DFT results

When monoclinic NaTl₃Pa₂S₆ (C2/m) is calculated with r²SCAN+rVV10, the magnitude of the Pa spin magnetic moment with spin-orbit coupling is 0.63 Bohr magnetons.

When the (001) face of In₂Te₅(I) (outermost layer Te, subsurface Te and In, from the bulk band edges) is calculated with r²SCAN+rVV10, the VBM depth below vacuum is 5.18 eV.

When Ag2MnF8 (C2/m) is calculated with r²SCAN+U, the average QTAIM atomic volume of Ag is 15.5 Å³, the average QTAIM atomic volume of Mn is 6.2 Å³ and the average QTAIM atomic volume of F is 13.4 Å³.

When monoclinic CdIn₃GeN₅ (P2₁) is calculated with r2SCAN, the density is 6.83 g/cm^3, the decomposition energy (negative if stable) is 8 meV per atom and the E_coh is 3.71 eV/atom.

We ran r²SCAN with spin–orbit coupling on tetragonal Cr₃O₄ (I4₁/amd) and found that its MAE density is 0.86 MJ/m³ and its MCA energy is 0.13 meV per magnetic atom.

When monoclinic Ge₄SeS₃ (Pm) is calculated with r²SCAN+rVV10 shifted to the HSE06 gap, the long-wavelength index of refraction is 3.55, the ε_∞ is 12.6, the n at 589 nm is 4.56, the optical birefringence (λ → ∞) is 1.162, the optical anisotropy Δn (589 nm) is 2.840 and the direct absorption onset at α = 1 μm⁻¹ is 1.15 eV.

When tetragonal CaB₂C₂ (I4/mcm) is calculated with r2SCAN, the position of the strongest infrared absorption band is 1118 cm⁻¹, the intensity of the strongest infrared line is 10460 km/mol, the total IR intensity is 12199 km/mol and the highest polar longitudinal optical phonon frequency is 1272 cm⁻¹.

When Ca2NiPd3Ge4 (P-4m2) is calculated with r2SCAN, the CIELAB lightness is 82, the CIELAB a* is 1, the CIE b* is 11 and the CIE 1976 a,b chroma is 11.

When monoclinic YTiO₃ (Cc) is calculated with r²SCAN+U and HSE06 (remark: signs depend on the cell's orientation), the d31 is -0.2 pC/N, the d32 is 0.9 pC/N, the d33 is -0.3 pC/N and the d35 is -0.5 pC/N.

We ran SevenNet-l3i5+D3(BJ) (machine-learned potential) on ScLuAl2O6 (P-3m1) and found that its Hill-averaged shear modulus G_H is 94.07 GPa, its VRH-averaged elastic modulus E is 243.0 GPa, its C11 is 292.9 GPa, its C12 is 142.2 GPa, its C13 is 148.0 GPa and its C33 is 288.8 GPa.

We ran r2SCAN on hexagonal BaOsH₉ (P6₃/mmc) and found that its average QTAIM atomic volume of Ba is 26.4 Å³, its average QTAIM atomic volume of Os is 15.3 Å³ and its average QTAIM atomic volume of H is 7.6 Å³.

We ran HSE06 on monoclinic La₂NpO₆ (C2/m) and found that its theoretical smallest valence-to-conduction band separation at the same k-point is 2.43 eV.

When trigonal PbV₂O₇ (P3̄1c) is calculated with r²SCAN+U, the volume per atom is 17.6 Å3/atom.

We ran r²SCAN+rVV10 on monoclinic BiSnSe₃ (P2₁/m) and found that its bare conduction-electron plasma energy E_p is 2.12 eV, its smallest eigenvalue of the unscreened plasma frequency tensor is 1.32 eV, its lowest-energy plasmon is 16.89 eV, its solar absorptance of an opaque sample is 61 %, its visible light transmittance of a 10 nm film is 35 % and its spectral extent of optical hyperbolicity is 0.00 eV.

When LiIrTe2 (P-3m1) is calculated with PBEsol, the Hill-averaged shear modulus G_H is 37.21 GPa, the VRH-averaged elastic modulus E is 91.02 GPa, the C11 is 156.8 GPa, the C12 is 54.44 GPa, the C13 is 33.54 GPa and the C33 is 44.20 GPa.

We ran MACE-MPA-0 (machine-learned potential) on rhombohedral Sn₆Si₃Ge (R3m) (-1% axial strain in the [112̄0] direction) and found that its lowest optical phonon frequency at Γ (imaginary shown as negative) is 25.61 cm⁻¹.

When tetragonal RhO (P4₂/mmc) is calculated with r2SCAN, the density of states at the Fermi energy is 0.60 per eV per atom.

When rhombohedral Y₈P₃Te₄Se (R3̄m) is calculated with r²SCAN+rVV10, the shortest Y–P bond length is 2.77 Å, the shortest Y–Se bond length is 2.88 Å and the shortest Y–Te bond length is 3.06 Å.

We ran r²SCAN+rVV10 on rhombohedral UBrClF (R3m) and found that its m_e* (DOS) is 3.0 m0, its effective density of states for electrons at room temperature is 1.3e+20 per cm³, its gap to the next-higher conduction band in the same spin channel is 0.02 eV, its effective hole mass for density of states calculations is 37 m0, its effective density of states in the valence band at room temperature is 5.7e+21 per cm³ and its separation of the two highest valence bands in the VBM spin channel is 0.00 eV.

When AgGaSi5 (P4/mmm) is calculated with PBEsol, the lowest optical phonon frequency at Γ (imaginary shown as negative) is -157.0 cm⁻¹.

When Bi-site Zr in a sheet of MgBi₂Te₄ (substituted fraction x = 1/8) is calculated with PBEsol (remark: doubtful: it includes the strain energy of another functional's geometry), the substitution energy is -0.96 eV.

When orthorhombic Ca₂PtSi₃ (Fmmm) is calculated with r2SCAN, the 11 component of the elastic stiffness tensor in Voigt notation is 212 GPa, the 12 component of the elastic stiffness tensor in Voigt notation is 31.0 GPa, the 13 component of the elastic stiffness tensor in Voigt notation is 75.2 GPa, the 22 component of the elastic stiffness tensor in Voigt notation is 99.1 GPa, the 23 component of the elastic stiffness tensor in Voigt notation is 31.9 GPa and the 33 component of the elastic stiffness tensor in Voigt notation is 212 GPa.

We ran r²SCAN+rVV10 on Cs2Lu7CCl18 (R-3) and found that its density of states at the Fermi energy is 0.36 per eV per atom.

We ran HSE06+D3 on orthorhombic GaAlTeS₂ (Cmc2₁) and found that its volume per atom is 21.6 Å3/atom.